| Formula | Symmetry | Method | Result |
|---|---|---|---|
| n = 3 Ruddlesden-Popper Ca4Ti3O10 | - | HSE06 | unit-cell volume (Z = 4) 790.2 Å³ |
| Ba2SrPbTe2S2 | P2/m | MS2 | unit-cell volume 279.5 Å³; number of atoms in the cell 8 |
| LiSnTe2 | C2/c | r2SCAN | unit-cell volume 894.4 Å³; number of atoms in the cell 32 |
| Ta2VSiC4 | P3m1 | PBEsol | unit-cell volume (8 atoms) 99.22 Å³ |
| Rb3LiTh2Te6 | C2/m | r2SCAN+rVV10 | unit-cell volume 920.9 Å³; number of formula units Z 2; volume per atom 38.37 Å³ |
| Si3Ge3N8 | R-3m | PET-MAD-S 1.6 (machine-learned potential) | unit-cell volume (hexagonal axes) 379.4 Å³; number of atoms in the cell 42; volume per atom 9.033 Å³ |
| Tc2BH | P6_3/mmc | r2SCAN | unit-cell volume (8 atoms) 73.44 Å³ |
| TlGe2Sb | I-42d | r2SCAN | unit-cell volume (16 atoms) 482.4 Å³; volume per atom 30.15 Å³ |
| B3AsO6 | P213 | r2SCAN+rVV10 | unit-cell volume 670.0 Å³; number of formula units Z 4; volume per atom 16.75 Å³ |
| Sn5Sb4Te3 | P3m1 | r2SCAN+rVV10 | unit-cell volume (12 atoms) 359.9 Å³; volume per atom 29.99 Å³ |
| Al4PAsBiSb | Pm | PBEsol | unit-cell volume 206.3 Å³; number of atoms in the cell 8; volume per atom 25.78 Å³ |
| TiFeAl | P-3m1 | r2SCAN | unit-cell volume 81.84 Å³; number of atoms in the cell 6 |